{"formula": "monoclinic Ni2RhIr5Zr8", "sg": "Cm", "xc": "PBEsol", "avg. NN distance at the Ni site (11 neighbors) [Å]": 2.839}